DFT results

When Cd(SH)I (Pmn2<sub>1</sub>, #31) is calculated with r2SCAN+rVV10, the energy spacing of the two uppermost valence bands is 0.25 eV.
We ran DFT (r2SCAN) on MgPtCuAl (F-43m, #216) and found that its ħω_p (intraband, unscreened) is 8.07 eV, its energy of the lowest-lying plasmon is 16.34 eV, its −ε<sub>1</sub>/ε<sub>2</sub> at 633 nm is 1.8, its opaque-surface solar absorptance α<sub>sol</sub> is 25 %, its daylight transmission at 10 nm thickness is 52 % and its average interband contribution to Im(ε) in the 800–2500 nm range is 20.